According to PBE, Be1 Cu1 Si2 Y1 (I-4m2) has a magnetic moment of 0.00 μB per formula unit. According to rev-vdW-DF2, Mg3 S1 Sb2 (P-6m2) has a magnetic moment of 0.00 μB per formula unit. At the r²SCAN level, Li1 Ru1 Sb1 Ti1 (F-43m) shows a magnetic moment of 0.00 μB per formula unit. At the HSE06+D3 level, Tl2Te (thallous telluride) (P63/mmc) shows a magnetic moment of 0.00 μB per formula unit. At the HSE06 level, Li1 N2 Rb1 Si1 (Cccm) shows a magnetic moment of 0.00 μB per formula unit. At the r²SCAN level, Li4 Si4 Th3 (Immm) shows a magnetic moment of 0.00 μB per formula unit. According to r²SCAN, Ba5 In6 (P-6m2) has a magnetic moment of 0.83 μB per formula unit. According to HSE06, Al5 Cu1 Mn4 (P4/mmm) (remark: other calculations of this phase find no net moment) has a magnetic moment of 12.94 μB per formula unit. According to r2SCAN+U, I6 Mn1 Th1 (C2/m) has a magnetic moment of 0.00 μB per formula unit. According to PW91, Fe3 In2 (R-3m) has a magnetic moment of 6.25 μB per formula unit. At the PBE0 level, AgAuF4 (silver tetrafluoroaurate) (I4/mcm) shows a magnetic moment of 0.00 μB per formula unit. At the r2SCAN+U+rVV10 level, MnBr2 (P-31m) shows a magnetic moment of 1.67 μB per formula unit. According to r²SCAN, Ga3 Si5 Te8 Zr8 (Pm) has a magnetic moment of 0.00 μB per formula unit. According to PBEsol, Cr1 Pd1 Rh6 (P4/mmm) (remark: doubtful) has a magnetic moment of 0.50 μB per formula unit. At the r²SCAN level, BaBiCuS3 (Cmcm) shows a magnetic moment of 0.00 μB per formula unit. According to r2SCAN+rVV10, Fr2 S6 U3 (C2/m) has a magnetic moment of 8.00 μB per formula unit. According to r²SCAN, Sc6Pt5Ag (Immm) has a magnetic moment of 0.00 μB per formula unit. According to r²SCAN, P2 Ru4 Sc1 (P42/mnm) has a magnetic moment of 0.00 μB per formula unit. According to r²SCAN, Ga5 Ge2 (R3m) has a magnetic moment of 0.00 μB per formula unit. At the r²SCAN level, Be1 Li2 O2 (P21/c) shows a magnetic moment of 0.00 μB per formula unit. According to PBE, As1 Co1 Cr1 O6 (P42nm) has a magnetic moment of 2.00 μB per formula unit. At the r2SCAN+rVV10 level, Co2NiIn2 (R3m) (remark: another spin order may be lower) shows a magnetic moment of 3.67 μB per formula unit. At the r2SCAN+rVV10 level, MgSb2F12 (magnesium hexafluoroantimonate) (R-3) shows a magnetic moment of 0.00 μB per formula unit. At the r²SCAN level, C9 Rb2 (P6/mmm) shows a magnetic moment of 0.00 μB per formula unit. At the r2SCAN+U level, Co1 Mn1 O5 V1 (C2/c) (remark: the magnetic order is undecided) shows a magnetic moment of 7.00 μB per formula unit. According to r²SCAN, CsC8 (caesium graphite) (P6/mmm) has a magnetic moment of 0.00 μB per formula unit. At the r²SCAN level, NaB5C (P4mm) shows a magnetic moment of 0.00 μB per formula unit. According to PBE, LaNi4Pd (Cmmm) has a magnetic moment of 1.30 μB per formula unit. At the r2SCAN+D3(BJ) level, Cs2 F5 Mo1 O1 (I4mm) (remark: another spin order may be lower) shows a magnetic moment of 1.00 μB per formula unit. According to rev-vdW-DF2, Ba1 Rh1 (P63/mmc) has a magnetic moment of 0.00 μB per formula unit. According to r²SCAN, Ti3BN (Pmn21) has a magnetic moment of 0.00 μB per formula unit. According to r2SCAN+rVV10, Bi7MoSb24S48 (Cm) (remark: the magnetic order is undecided) has a magnetic moment of 3.00 μB per formula unit.